Simulation summary

With r²SCAN, we obtain for La2IrSn4 in Amm2, no. 38 a D(EF) of 0.50 per eV per atom. Calculations on electrons in SmMgIn in P-62m, no. 189 with r2SCAN with spin–orbit coupling (remark: The undoped crystal's own electrons and holes change the coefficient by 10 μV/K or more up to 10²¹ per cm³ at 300 K, up to 10²¹ at 600 K and up to 10²¹ at 900 K, and the second set's often at heavier doping and lower temperature too. Those values hang on the overlap, and on giving electrons and holes the same relaxation time. r2SCAN can close a real gap. In the DFT code and without spin-orbit coupling, HSE06 gives these bands no gap) yield a maximum power factor divided by relaxation time at 300 K of 2.9 ×10¹⁰ W/(m K² s), a maximum power factor divided by relaxation time at 600 K of 9.2 ×10¹⁰ W/(m K² s) and a maximum power factor divided by relaxation time at 900 K of 14 ×10¹⁰ W/(m K² s). With r²SCAN, we obtain for BaMgSn3 in I-4m2, no. 119 a CIELAB lightness L* of 80, a CIELAB a* of 2, a b* value of -2 and a CIELAB chroma of 2. Calculations on Ti2CoAl5 in C2/m, no. 12 with PBEsol yield a formation enthalpy of -0.25 eV atom⁻¹.